(0 0 1)-oriented La2N2Se surface (C2/c, monoclinic), outermost layer N, subsurface La
functional: DFT (r2SCAN)
mean of the two principal surface stresses (tension positive): 0.5 N/m

scandium oxide Sc4O (Cmce, orthorhombic), (0 0 1) surface, outermost layer half a plane of O, subsurface Sc
functional: DFT (r2SCAN)
mean of the two principal surface stresses (tension positive): 0.3 N/m

Eu-Hg compound EuHg (Pm-3m, cubic), (1 1 1) surface, outermost layer half a plane of Hg, subsurface Eu
functional: DFT (r2SCAN)
mean of the two principal surface stresses (tension positive): 0.6 N/m

(0001)-oriented WC-type RuB surface, outermost layer half a plane of B, subsurface Ru
functional: DFT (r2SCAN)
mean of the two principal surface stresses (tension positive): 0.9 N/m